DFT results

copper tetraborate (Cmcm)
functional: r²SCAN+U, quasi-harmonic to first order
r2SCAN+U CTE along c at 300 K: 3.3 ppm/°C

Cs2SiP2 (Ibam)
functional: ensemble Monte Carlo (on r²SCAN's valleys corrected by HSE06)
remark: with couplings borrowed from higher states, still rising where the simulation ends
maximum of the electron velocity–field curve: 0.60 10⁷ cm/s

Co20V3B6 (Fm-3m)
functional: r2SCAN meta-GGA
magnetic moment per atom: 0.74 Bohr magnetons per atom

Cu3SiS4 (I-42m)
functional: r2SCAN meta-GGA
hyperbolic bandwidth: 0.00 eV
mean imaginary part of the interband dielectric function from 800 to 2500 nm: 4.6

TiAuZn (P-3m1), on the lattice of TiRhZn
functional: GGA-PBEsol
electron-phonon resistivity at 300 K: 21.8 micro-ohm cm

ZnPtPd (Cmmm)
functional: r2SCAN meta-GGA
Vzz at the Pd nucleus: 2.45 ×10²¹ V/m²
ηQ(Pd): 0.24
magnitude of CQ(Pd): 39.1 MHz
highest zero-field quadrupole resonance frequency of the Pd nuclei: 11.6 MHz

BaCu2S2 (I4/mmm), (101) surface, ending in half a plane of Ba over Cu
functional: r2SCAN meta-GGA
outward displacement of the outermost Ba atoms relative to the slab centre: -0.31 Å

Cu2CsCl3 (Cmcm), electrons as charge carriers
functional: HSE06 + spin-orbit coupling
S (600 K, doping 1e+18 cm⁻³): -464 uV/K
S (600 K, doping 1e+19 cm⁻³): -270 uV/K
S (600 K, doping 1e+20 cm⁻³): -104 uV/K

SnMnK2I6 (R-3)
functional: r²SCAN+U+rVV10
distance to the convex hull: 48 meV per atom
density ρ: 4.17 g/cm³
formation energy with SOC: -1.027 eV atom⁻¹

C6H10N8S2 (C2/c)
functional: r²SCAN+rVV10
distance to the convex hull: 294 meV per atom
atomisation energy per atom: 4.32 eV atom⁻¹
density ρ: 1.63 g/cm³

VInO3 (Pnma), start: r²SCAN
functional: spin-polarised G0W0@r²SCAN (with r²SCAN+U's spin-orbit coupling added)
CBM spin splitting (G0W0+SOC, r²SCAN starting point): 0.00 eV
spin-orbit-corrected offset of the lowest empty d level above EC in single-shot GW starting from r2SCAN: 0.58 eV

SnGaPd6Ba2 (C2/m)
functional: r2SCAN meta-GGA
number of 5p electrons per barium atom in filled states: 6.0
barycentre of the filled part of the Ba 5p band referenced to the Fermi energy: -13.60 eV
number of 4d electrons per palladium atom in filled states: 9.5
barycentre of the filled part of the Pd 4d band referenced to the Fermi energy: -2.79 eV
number of 4s electrons per gallium atom in filled states: 1.3
barycentre of the filled part of the Ga 4s band referenced to the Fermi energy: -6.77 eV

P63/mcm Y5Ge3(10-10) on Fd-3m La2Hf2O7(110)
functional: r²SCAN+rVV10
shortest nearest-neighbour distance across the interface: 2.14 Å
interface dipole potential step ΔV: 0.86 eV

In2GaP3 (P-4m2)
functional: HSE06 hybrid DFT
calculated energy band gap: 1.59 eV

karrooite (magnesium dititanate)
functional: r2SCAN meta-GGA
average linear coefficient of thermal expansion (CTE) at 1300 K: 9.4 ppm/°C

RbGe3As3 (Pnma)
functional: HSE06 hybrid DFT
calculated smallest direct gap: 1.34 eV
calculated energy gap including spin-orbit interaction: 1.22 eV